1. B$_8$NiPd$_{15}$ (Cm, No. 8), Ni at infinite dilution: r2SCAN heat of solution of the dopant 0.12 eV, heat of solution of the dopant at saturation 0.55 eV, change of volume by one atom of the dopant -4.2 Å³, binding energy of the dopant with a vacancy -0.18 eV